Within r2SCAN+U, NpO4Rh [I4_1md, No. 109] is found to have a magnetization of 0.30 T.

Within r2SCAN+rVV10, I6In2PbSr [R3, No. 146] is found to have an atomic volume of 45.5 Å3/atom.

Within r2SCAN+rVV10, Br6KRb2Tl3 [C2/m, No. 12] is found to have an E_above_hull of 23 meV/atom, a cohesive energy Ec of 2.99 eV per atom, a ρ of 4.84 g/cm^3 and a formation energy per atom including spin-orbit coupling of -1.401 eV per atom.

P-3m1 CaMg2N2(10-11) on I-42d ZnCN2(110) was studied in r2SCAN+rVV10, where its ideal work of separation equals 1.07 J m⁻², its shortest film–substrate distance equals 2.01 angstrom and its interfacial dipole shift equals -2.39 eV.

An Al monovacancy in ordered Ga0.25Al0.75Sb [P-43m, No. 215] was studied in HSE06 (remark: further charges may be stable), where its E(+/-) - E_VBM equals 0.42 eV, its E_CBM - E(+/-) equals 0.71 eV, its E(-/2-) - E_VBM equals 0.62 eV, its E_CBM - E(-/2-) equals 0.50 eV, its E(2-/3-) - E_VBM equals 0.81 eV and its E_CBM - E(2-/3-) equals 0.31 eV.

Within HSE06 + SOC, ordered GaSb0.75As0.25 [I-42m, No. 121] is found to have an equilibrium electron-hole pair density of the undoped crystal at 600 K of 1e+16 per cm³ and an equilibrium electron-hole pair density of the undoped crystal at 900 K of 2.5e+17 per cm³.

the Sn(100)–PtS2 monolayer interface was studied in r2SCAN+rVV10, where its unrelaxed separation energy per unit area equals 0.467 J m⁻², its vertical separation dz at the interface equals 2.978 angstrom, its work function Φ of the contact equals 4.141 eV and its vacuum level change (sheet-covered minus bare surface) equals 0.850 eV.

Within r2SCAN, Sc2ZrRh3 [Cmmm] is found to have a colour parameter L* of 70, a CIELAB a* of 6, a colour coordinate b* of 11 and a C* of 13.

Antisite F on the Te sublattice in F2Sr2Te [I4/mmm, No. 139] was studied in r2SCAN with HSE06 band edges, where its E(+/0) - E_VBM equals 2.22 eV, its E_CBM - E(+/0) equals 0.90 eV, its E(0/-) - E_VBM equals 2.96 eV and its E_CBM - E(0/-) equals 0.17 eV.

La2PtTe [P6_3/mmc, No. 194] was studied in r2SCAN+rVV10, where its PDOS(EF) of lanthanum 5d orbitals per eV per atom of La equals 0.43, its PDOS(EF) of lanthanum 4f orbitals per eV per atom of La equals 0.046, its PDOS(EF) of platinum 5d orbitals per eV per atom of Pt equals 0.033, its PDOS(EF) of tellurium 5s orbitals per eV per atom of Te equals 0.009 and its PDOS(EF) of tellurium 5p orbitals per eV per atom of Te equals 0.048.

Within r2SCAN+rVV10, TlMgNpBr6 [P-31c] is found to have an E_above_hull of 77 meV/atom, a cohesive energy Ec of 3.58 eV per atom, a ρ of 5.03 g/cm^3 and a formation energy per atom including spin-orbit coupling of -1.503 eV per atom.

AsGa3Pt4Sr2 [P-4m2, No. 115] was studied in r2SCAN, where its volume-normalized absorption cross section of a small nanosphere in water (400–700 nm) equals 25 μm²/μm³ and its volume-normalized absorption cross section of a small nanosphere in water (700–1350 nm) equals 4.2 μm²/μm³.